DFT results

GLLB-SC gives tetragonal germanium disulfide (space group I4̄2d, tetragonal) (keeping the SiS₂ lattice) a calculated minimum direct band gap of 4.364 eV.